Computed values

* Rb₅GaBr₆ (space group C2/m, No. 12): r²SCAN+rVV10 mean atomic volume 38.3 A^3/atom